DFT results

Compound; Space group; Method; Short-range HFX fraction α_SR (tuned) [%]; Second central moment of the Wannier function used in the tuning procedure [Å²]
Cs4Rb2MgV2PoO8; I-4; an optimally tuned hybrid (PBE-based); 40.0; 4.12
double perovskite Ba2MgTeO6; -; an optimally tuned hybrid (PBE-based); 25.7; 1.72
BaMg2F6; P4/mmm; an optimally tuned hybrid (PBE-based); 51.6; 0.55